First-principles data

Compound, Space group, Case, Method, Result
2H-SnS2, P-3m1, at 6 GPa, PET-OMat-S+D3(BJ) (machine-learned potential), lowest optical-branch frequency at the BZ center (negative for an imaginary mode) 222.4 cm⁻¹
H2CdO2, "P-3m1, trigonal", biaxially strained by +2% in the (0001) plane, r2SCAN+D3(BJ), calculated direct band gap 2.526 eV